LDA run on MgPd6Ga (P4/mmm, tetragonal) finished: DOS within ~0.2 eV of EF = 0.967 states/eV per atom
r²SCAN run on cobalt monophosphide (Cmc21, orthorhombic) finished: unscreened intraband plasma energy = 1.66 eV, lowest principal unscreened plasma frequency = 1.28 eV, lowest bulk plasmon energy = 22.36 eV, fraction of incident sunlight absorbed by an opaque specimen = 49 %, light transmittance τv of a 10 nm layer = 21 %, hyperbolic window width = 0.00 eV
r²SCAN run on SmIrSb (Pnma, orthorhombic) finished: first-neighbor distance r(Ir–Sb) = 2.68 angstrom, first-neighbor distance r(Sm–Ir) = 3.04 angstrom
r2SCAN+rVV10 run on RbNaIrBr6 (P312, trigonal) finished: first-neighbor distance r(Ir–Br) = 2.48 angstrom, first-neighbor distance r(Na–Br) = 2.90 angstrom, first-neighbor distance r(Rb–Br) = 3.35 angstrom